First-principles data

## TiAl3-type TaNi3
DFT-PBEsol results
conventional cell volume (Z = 2): 95.23 Å³

## tetragonal SmSc2O4Cl in P4/mmm
SevenNet-l3i5 (machine-learned potential) results
conventional cell volume (Z = 1): 124.5 Å³
volume per atom: 15.56 Å³

## CuF4 in Fdd2
DFT-r2SCAN results
conventional cell volume: 447.6 Å³
number of atoms in the cell: 40

## trigonal Al3BN3P in P3m1
DFT-r2SCAN results
conventional cell volume (8 atoms): 87.41 Å³

## trigonal BaBe2ZnB2O6F2 in P-3
PET-OMat-S (machine-learned potential) results
conventional cell volume: 148.5 Å³
number of atoms in the cell: 14
volume per atom: 10.61 Å³

## Ba5Rh14B10 in Fmmm
DFT-r2SCAN results
conventional cell volume (Z = 4): 1673 Å³

## orthorhombic CrNiSi in Pnma
DFT-PBEsol results
conventional cell volume: 139.0 Å³
number of atoms in the cell: 12

## monoclinic TiIrF5 in C2/c
r²SCAN+U results
conventional cell volume (Z = 4): 387.8 Å³

## marcasite-type FeP2
DFT-r2SCAN results
conventional cell volume (6 atoms): 75.42 Å³

## hexagonal PdNiAs in P-62m
PET-MAD-S 1.6 (machine-learned potential) results
conventional cell volume (9 atoms): 124.4 Å³
volume per atom: 13.83 Å³

## hexagonal VW2AlC2 in P63/mmc
DFT-PBEsol results
conventional cell volume: 139.9 Å³
number of atoms in the cell: 12
volume per atom: 11.66 Å³

## cubic ScLaAgCu in F-43m
DFT-PBEsol results
conventional cell volume (Z = 4): 348.2 Å³

## Pb3WO6 in P21
DFT-PBE results
conventional cell volume (Z = 2): 327.2 Å³

## monoclinic SmSbO4 in P21/c
DFT-r2SCAN results
conventional cell volume (Z = 4): 311.8 Å³
volume per atom: 12.99 Å³

## orthorhombic FeBi3O7 in C2221
MACE-MPA-0 (machine-learned potential) results
remark: not the ground state
conventional cell volume: 627.7 Å³
number of atoms in the cell: 44
volume per atom: 14.27 Å³

## cubic SmCd3 in Fm-3m
DFT-r2SCAN results
conventional cell volume: 372.0 Å³
number of formula units Z: 4

## tetragonal UGeO4 in I41/amd
r²SCAN+U results
conventional cell volume: 328.6 Å³
number of atoms in the cell: 24

## monoclinic Cs5Ag5ZnAs4 in P21/m
r²SCAN+rVV10 results
conventional cell volume: 1032 Å³
number of atoms in the cell: 30

## trigonal Ag3O in P-31m
DFT-HSE06 results
conventional cell volume (8 atoms): 124.4 Å³

## monoclinic In4P2AsSb in Pm
DFT-PBEsol results
conventional cell volume: 226.5 Å³
number of formula units Z: 1
volume per atom: 28.32 Å³

## tetragonal Cr2Au3Cu in P4/mmm
DFT-r2SCAN results
remark: not the ground state
conventional cell volume (6 atoms): 96.27 Å³

## tetragonal Tl2TeCl4Br2 in I4/mmm
DFT (LDA) results
conventional cell volume (18 atoms): 490.3 Å³
volume per atom: 27.24 Å³

## tetragonal HfTiGa2 in P4/mmm
optB88-vdW results
conventional cell volume: 68.66 Å³
number of formula units Z: 1

## CsAg2Sb in R-3m
r²SCAN+rVV10 results
conventional cell volume (hexagonal axes, Z = 3): 392.9 Å³
volume per atom: 32.74 Å³

## MgAl2GeN4 in Pmn21
DFT-HSE06 results
conventional cell volume (16 atoms): 176.2 Å³
volume per atom: 11.01 Å³

## trigonal Ba3SrTa2O9 in P-3m1
OFR2 results
conventional cell volume (15 atoms): 231.2 Å³
volume per atom: 15.41 Å³

## orthorhombic In3Ga2PSb4 in Imm2
DFT-PBEsol results
conventional cell volume: 603.5 Å³
number of formula units Z: 2
volume per atom: 30.17 Å³

## orthorhombic MoCrO4 in Cmm2
DFT-PBE results
conventional cell volume (12 atoms): 126.6 Å³
volume per atom: 10.55 Å³

## rhombohedral KLiNb2S6 in R32
DFT-PBEsol results
conventional cell volume (hexagonal axes, 30 atoms): 614.6 Å³

## tetragonal La3CoSb4Te2 in P4/nmm
DFT-r2SCAN results
conventional cell volume (Z = 2): 577.2 Å³
volume per atom: 28.86 Å³

## rhombohedral Li7TaO6 in R3
DFT-r2SCAN results
conventional cell volume (hexagonal axes): 383.9 Å³
number of atoms in the cell: 42

## hcp Pt in P63/mmc
DFT-PBEsol results
conventional cell volume (2 atoms): 30.28 Å³